Task: estimate the DFT-LDA result for CdMgSeTe (space group Pmm2).
Answer: conventional cell volume 119.6 Å³, number of atoms in the cell 4 and volume per atom 29.89 Å³

Q: What does DFT (PBEsol) give for VTiSi4 (space group F222)?
A: The unit-cell volume (Z = 4) is 316.0 Å³ and the volume per atom is 13.17 Å³.

Task: estimate the mBEEF result for Na2K2OSe (space group P4mm).
Answer: cell volume 134.1 Å³ and number of atoms in the cell 6

Q: What does r2SCAN meta-GGA give for stannite-type copper zinc germanium sulfide?
A: The conventional cell volume (Z = 2) is 296.2 Å³.

Task: estimate the r2SCAN meta-GGA result for TcTlCsFCl5 (space group Imm2).
Answer: volume of the conventional unit cell 491.7 Å³ and number of formula units Z 2

Q: What does HSE06 hybrid DFT give for ZrHfN2O (space group I4mm)?
A: The unit cell volume (Z = 2) is 173.5 Å³ and the volume per atom is 17.35 Å³.

Task: estimate the B3PW91 result for GaInTeS (space group Ima2).
Answer: cell volume (16 atoms) 449.7 Å³

Task: estimate the r2SCAN meta-GGA result for GaIn2Au (space group R3m).
Answer: unit cell volume (hexagonal axes, Z = 3) 280.9 Å³

Task: estimate the Stillinger-Weber (force field) result for ordered Cd0.2Hg0.8S (space group I-4m2).
Answer: volume of the conventional unit cell (20 atoms) 501.4 Å³ and volume per atom 25.07 Å³

Task: estimate the HSE06 hybrid DFT result for LuSc3S4F4 (space group I4mm).
Answer: volume of the unit cell (Z = 2) 339.5 Å³

Q: What does r²SCAN+rVV10 give for ordered HgTe0.2Se0.8 (space group R3m)?
A: The unit cell volume (hexagonal axes, 30 atoms) is 903.0 Å³.

Q: What does DFT (PBE) give for Co3Cu (space group Pm-3m)?
A: The cell volume (Z = 1) is 44.74 Å³.

Q: What does r2SCAN meta-GGA give for Mo4WNb (space group P-1)?
A: The unit-cell volume (Z = 1) is 96.19 Å³.

Task: estimate the PET-MAD-S 1.6+D3(BJ) (machine-learned potential) result for SiGe3S8 (space group P1).
Answer: unit cell volume 289.4 Å³ and number of formula units Z 1

Q: What does MACE-MPA-0+D3(BJ) (machine-learned potential) give for NbBaSbO6 (space group Cm)?
A: The unit cell volume is 292.3 Å³, the number of formula units Z is 2 and the volume per atom is 16.24 Å³.

Q: What does DFT-LDA give for Y2Si (space group R-3m)?
A: The volume of the unit cell (hexagonal axes) is 247.2 Å³ and the number of formula units Z is 3.

Q: What does rVV10 give for Nb2TaSe6H3 (space group Cm)?
A: The cell volume (Z = 2) is 418.6 Å³.

Task: estimate the PET-OMat-S (machine-learned potential) result for AuNbTiZr (space group Cmm2).
Answer: volume of the conventional unit cell 150.1 Å³ and number of formula units Z 2

Task: estimate the HSE06 hybrid DFT result for NaP2ON3 (space group P1).
Answer: cell volume 82.39 Å³, number of atoms in the cell 7 and volume per atom 11.77 Å³

Task: estimate the LDA+SOC result for A-type yttrium oxide.
Answer: unit cell volume 64.40 Å³, number of formula units Z 1 and volume per atom 12.88 Å³

Task: estimate the r²SCAN+rVV10 result for InNbS2 (space group P-6m2).
Answer: unit cell volume (4 atoms) 78.92 Å³ and volume per atom 19.73 Å³

Task: estimate the DFT (PBEsol) result for SnRh5 (space group Cmmm).
Answer: volume of the unit cell 173.0 Å³ and number of formula units Z 2

Task: estimate the B3PW91 result for spinel zinc aluminum selenide.
Answer: unit-cell volume 1195 Å³ and number of formula units Z 8

Task: estimate the rev-vdW-DF2 result for HgSnS2 (space group R3m).
Answer: unit cell volume (hexagonal axes, Z = 3) 314.9 Å³ and volume per atom 26.25 Å³

Task: estimate the HSE06 hybrid DFT result for tin arsenide (SnAs) (space group R-3m).
Answer: unit cell volume (hexagonal axes) 365.0 Å³, number of formula units Z 6 and volume per atom 30.42 Å³

Q: What does r2SCAN meta-GGA give for Nb4Cu5O12 (space group C2/m)?
A: The unit-cell volume (Z = 2) is 566.2 Å³ and the volume per atom is 13.48 Å³.

Task: estimate the DFT-LDA result for tungsten trioxide (WO3) (space group P4/nmm).
Answer: conventional cell volume 109.1 Å³ and number of atoms in the cell 8

Task: estimate the r2SCAN meta-GGA result for WSi3C4 (space group P3m1).
Answer: unit cell volume 175.3 Å³ and number of formula units Z 2

Q: What does r²SCAN+rVV10 give for RbCuHgSe2 (space group P2/c)?
A: The unit cell volume (Z = 2) is 273.0 Å³.

Task: estimate the DFT (PBEsol) result for cupric oxide (CuO) (space group P42/mmc).
Answer: conventional cell volume 42.84 Å³ and number of atoms in the cell 4

Q: What does r2SCAN meta-GGA give for Ag2B2TeSe3 (space group C2)?
A: The unit cell volume is 323.4 Å³, the number of formula units Z is 2 and the volume per atom is 20.21 Å³.

Task: estimate the PET-OMAD-S (machine-learned potential) result for RuNb2 (space group I4/mmm).
Answer: cell volume V 97.26 Å³ and number of formula units Z 2